formula	space group	case	functional	net moment [μB/atom]
triclinic Ga₆B	P-1, No. 2	-	r²SCAN	0.0
cubic TaNbMoCr	F-43m, No. 216	-	r²SCAN	0.0
monoclinic KCe₃S₆	P2₁/m, No. 11	-	r2SCAN+rVV10	0.0
cubic pyrochlore Cd₂Re₂O₇	-	-	LDA	0.0
hexagonal Mg₂LaSmCu₄	P-6m2, No. 187	-1% uniaxial strain along [0001]	HSE06	0.8
Na2Tl3OsO6	C2/m	-	r²SCAN	0.1
monoclinic ordered CeBr₂.₅Cl₀.₅	Pm, No. 6	-	r2SCAN+U	0.2
trigonal Mn₄Ta₂O₉	P-3c1, No. 165	-	r2SCAN+U	0.0
cubic NiGe (nickel monogermanide)	P2₁3, No. 198	-	r²SCAN	0.0
orthorhombic K₂LiTiP₂	Ibam, No. 72	-	r²SCAN	0.0
triclinic AgClF₂	P-1, No. 2	-	r2SCAN+rVV10	0.0
monoclinic Gd₂Ta₂O₇Cl₂	C2/m, No. 12	-	r²SCAN	0.0
monoclinic Ti₂VO₄	C2/c, No. 15	-	r2SCAN+U	0.0
CuZnP2O7	C2	-	r²SCAN	0.0
monoclinic Ru₂AgP₃	P2₁/m, No. 11	-	r2SCAN+rVV10	0.0
hexagonal Ba₃Pt₇Au₈	P-62m, No. 189	-	r²SCAN	0.0